Calculated properties

Yb2SI2 (R-3m, No. 166) by hybrid DFT (HSE06) => calculated least direct gap 1.92 eV, calculated band gap with spin-orbit coupling 1.24 eV, calculated least direct gap with spin-orbit coupling 1.34 eV
RhAsP (P21/c, No. 14), p-type conduction by HSE06 + spin-orbit coupling => highest power factor over relaxation time (with a coefficient of at least 100 microvolt per K, 300 K) 10 ×10¹⁰ W/(m K² s), highest power factor over relaxation time (with a coefficient of at least 100 microvolt per K, 600 K) 40 ×10¹⁰ W/(m K² s)
W2MoRu (Fm-3m, No. 225) by PET-OMAD-S (machine-learned potential) => lowest optical phonon at the zone centre (negative if imaginary) 94.96 cm⁻¹
amorphous (In2O3)0.515(SnO2)0.348(SiO2)0.136 by r²SCAN+rVV10 (remark: a learned potential made the glass; this method failed its lab check; its conductivities tend to be low) => Allen-Feldman thermal conductivity at 300 K 0.747 W/(m K), thermal diffusivity at 300 K 0.307 mm²/s
YVB4 (Pbam), (211) surface, ending in YVB4 over YVB4 by DFT (r2SCAN) => outer atoms move out from slab middle (Y) 0.09 Å, outer atoms move out from slab middle (V) -0.09 Å
GdB4 (P4/mbm, No. 127) by DFT (r2SCAN) => field gradient Vzz (Gd) -4.89 ×10²¹ V/m², field gradient's asymmetry (Gd) 0.94, quadrupole coupling size (Gd) 150 MHz, highest NQR line (Gd) 85.3 MHz
SrCo6O11 (P63/mmc, No. 194) by hybrid DFT (HSE06) => calculated least direct gap 1.28 eV
LiLuNiSn (F-43m, No. 216), -1% isotropic strain within the (001) plane by SevenNet-l3i5 (machine-learned potential) => lowest optical phonon at the zone centre (negative if imaginary) 113.6 cm⁻¹
HfTi3WC5 (R3m, No. 160) by HSE12s => density of states within about 0.2 eV of the Fermi level 0.152 states/eV per atom
FeCoPtAu5 (Pmm2, No. 25) by DFT (r2SCAN) => net moment 0.66 μB/atom
Ir3Zn2Ga (Cmmm, No. 65) by DFT (r2SCAN) => mean Bader basin volume (Ir) 17.7 Å³, mean Bader basin volume (Zn) 9.5 Å³, mean Bader basin volume (Ga) 9.6 Å³
Ag2CoSiO4 (I-42m, No. 121) by DFT (r2SCAN) => net moment 0.38 μB/atom
LiCa2C3H (P4/mbm, No. 127), C-site vacancy, 2d site at (0, 0.5, 0) by r²SCAN with HSE06 band edges => transition level above valence band (+2/+1) 0.96 eV, transition level below conduction band (+2/+1) 1.04 eV, transition level above valence band (+1/0) 1.12 eV, transition level below conduction band (+1/0) 0.87 eV, transition level above valence band (0/-1) 1.58 eV, transition level below conduction band (0/-1) 0.42 eV
MnCo2As2 (P21/m, No. 11) by r²SCAN+rVV10 => largest atomic moment 3.65 μB, magnetisation 0.00 T, size of the spin polarisation at Fermi level 0.00 %, lead of parallel spins over the best other order -15 meV per magnetic atom
Ni4PdPt4 (I4/mmm, No. 139) by DFT (r2SCAN) => states at the Fermi level per eV per atom of its element (Ni 3d) 1.63, states at the Fermi level per eV per atom of its element (Pd 4d) 0.80, states at the Fermi level per eV per atom of its element (Pt 5d) 0.69
CsIrTe2 (R-3m, No. 166), ε_[0001] = +0.75%, uniaxial by r²SCAN+D3(BJ)-ATM (remark: doubtful) => mean electronic relative permittivity 10.81, long-wavelength refractive index (mean over directions) 3.289
PdAu2 (C2/m, No. 12) by DFT (r2SCAN) => elastic constant (C44) 26.4 GPa, elastic constant (C55) 30.7 GPa, elastic constant (C66) 52.5 GPa, elastic constant (C15) 24.0 GPa, elastic constant (C25) -13.1 GPa, elastic constant (C35) -19.7 GPa
Na2ZrSe3 (C2/m), at 300 K by DFT (r2SCAN) => lattice thermal conductivity (a) 1.8 W/(m K), lattice thermal conductivity (b) 1.5 W/(m K), lattice thermal conductivity (c) 1.1 W/(m K)
La2CdO2S2 (P42/nmc, No. 137) by DFT (r2SCAN) => mean electron mass 0.51 m_e
K3B6O10Br (R3m) by hybrid DFT (HSE06) => energy of formation -2.46 eV/atom
AuAlGeSe4 (I-4, No. 82), temperature: 600, bands: hse06, carriers: holes, doping: 19 by AMSET without the carriers' screening of phonons (r²SCAN's bands fitted to HSE06's, with spin-orbit coupling) => Seebeck coefficient with 10¹⁹ holes per cm³ at 600 K by AMSET 543 μV/K, peak power factor with holes at 600 K by AMSET 12.3 μW/(cm K²), peak power factor with holes at 600 K by AMSET along the best axis 13.7 μW/(cm K²), ratio of the best axis's peak power factor with holes at 600 K by AMSET to the worst axis's at that doping 1.4, peak figure of merit with holes at 600 K for an assumed lattice 0.57
Y6Ge3AsS2 (C2/m, No. 12) by DFT (r2SCAN) => mean Bader charge (Y) 1.76 e, mean Bader charge (Ge) -1.91 e, mean Bader charge (As) -1.81 e, mean Bader charge (S) -1.53 e
PtCuGa (C2/m, No. 12) by DFT (r2SCAN) => elastic constant (C46) 1.9 GPa
Ag(O2)2F (C2/m, No. 12) by r²SCAN+rVV10 => electron density of states mass 2.3 m_e, effective density of conduction states at 300 K 8.9e+19 per cm³, distance to the next conduction band of its spin 0.44 eV, hole mass 1.8 m_e, hole density of states mass 2.6 m_e, effective density of valence states at 300 K 1.1e+20 per cm³
Ti2FeNi9 (P4/mmm) by DFT (r2SCAN) => interband ε2 (3 eV) 21, interband ε2 (5 eV) 7.0
Sr2RhAg3Sn4 (P-4m2) by DFT (r2SCAN) => resistivity times mean free path along worst axis 68.6 ×10⁻¹⁶ Ω m²
CaSn2P2 (R-3m, No. 166) by r²SCAN+rVV10 => electrons per atom (filled shells, Sn 5s) 1.6, band centre from the Fermi level (filled shells, Sn 5s) -7.49 eV, electrons per atom (filled shells, Sn 5p) 2.2, electrons per atom (filled shells, P 3p) 4.1, band centre from the Fermi level (filled shells, P 3p) -3.84 eV
8H-SiC (P63mc) by CAM-B3LYP => onset of strong absorption (10 per μm) 8.642 eV, reflectance at 589 nm 14.20 %, refractive index at 589 nm 2.209, extinction coefficient at 589 nm 0.000, refractive index at 193 nm 2.522, extinction coefficient at 193 nm 0.000; vs experimental value: SiC (phase not stated): refractive index 2.68
PtAu2Zn3 (C2/c, No. 15) by DFT (r2SCAN) => energy of formation -0.32 eV/atom
ThOI (R-3m, No. 166) by r²SCAN+rVV10 => distance to the next valence band 2.98 eV
Sb3TeS6 (P21/m, No. 11) by r²SCAN+rVV10 => states at the Fermi level 0.045 per eV per atom
LaAu (Cmcm, No. 63) by r²SCAN+rVV10 => bulk modulus 74 GPa